First-principles data

r²SCAN gives Co1 Fe1 P1 (Pnma) a unit cell volume of 129.1 Å³, a number of formula units Z of 4 and a volume per atom of 10.76 Å³.
r²SCAN gives La1 O2 Zr1 (P3) a unit cell volume of 1269 Å³, a number of atoms in the cell of 76 and a volume per atom of 16.70 Å³.
PET-OMat-S (machine-learned potential) gives As2 Bi1 Ni2 Sb1 (P2_1) a unit cell volume of 228.5 Å³ and a number of atoms in the cell of 12.
r²SCAN gives Fe13 Ir3 (P4/mmm) a unit cell volume of 199.3 Å³, a number of formula units Z of 1 and a volume per atom of 12.46 Å³.
r²SCAN gives Fe1 Se5 Sr4 (C2/m) a unit cell volume of 1165 Å³ and a number of atoms in the cell of 40.
r²SCAN gives Mo8 Nb12 Pd7 S32 Sc2 Se8 (R3m) a unit cell volume (hexagonal axes, Z = 3) of 3877 Å³.
PBEsol gives Ba3 Ge1 S4 (Pm-3m) a unit cell volume of 236.1 Å³ and a number of atoms in the cell of 8.
r²SCAN predicts that Ir1 Zn2 (Pnma) has a unit cell volume (Z = 4) of 163.9 Å³ and a volume per atom of 13.66 Å³.